{"formula": "As3Br3Ca2Si2", "sg": "Cm", "xc": "PET-OMat-S (machine-learned potential)", "cell volume (20 atoms) [Å³]": 570.0}
{"formula": "K6NbTlAs4", "sg": "Pnma", "xc": "r²SCAN+rVV10", "cell volume (Z = 4) [Å³]": 1476, "volume per atom [Å³]": 30.74}
{"formula": "AgAuSc", "sg": "I4mm", "xc": "HSEsol", "cell volume [Å³]": 107.4, "number of formula units Z": 2}
{"formula": "HfLaO6Ta", "sg": "P42nm", "xc": "r²SCAN+D3(BJ)-ATM", "cell volume [Å³]": 247.5, "number of formula units Z": 2, "volume per atom [Å³]": 13.75}
{"formula": "SiGe", "sg": "Pnnm", "xc": "SevenNet-0 (machine-learned potential)", "cell volume [Å³]": 174.3, "number of formula units Z": 4, "volume per atom [Å³]": 21.79}
{"formula": "Fe3H", "sg": "P4/nmm", "xc": "r2SCAN", "cell volume (8 atoms) [Å³]": 74.80}
{"formula": "CoFeP", "sg": "Pnma", "xc": "PET-OMat-S (machine-learned potential)", "cell volume (12 atoms) [Å³]": 131.3}
{"formula": "Sc2Al", "sg": "I4/mmm", "xc": "LDA", "cell volume (Z = 2) [Å³]": 119.3, "volume per atom [Å³]": 19.88}
{"formula": "K3Zn2HF6", "sg": "I4/mmm", "xc": "r2SCAN", "cell volume [Å³]": 341.3, "number of formula units Z": 2}
{"formula": "Al2Ga2Ni3", "sg": "R-3m", "xc": "r2SCAN", "cell volume (hexagonal axes) [Å³]": 272.2, "number of formula units Z": 3, "volume per atom [Å³]": 12.96}
{"formula": "HI3O9Sr", "sg": "P21/c", "xc": "MS2", "cell volume (Z = 4) [Å³]": 841.1}
{"formula": "LiO2Y", "sg": "P63/mmc", "xc": "PBEsol", "cell volume (8 atoms) [Å³]": 118.4}